Computed values

Task: estimate the DFT-LDA result for tetragonal distrontium silicate (Sr2SiO4) (#139).
Answer: unit cell volume 162.4 Å³ and number of formula units Z 2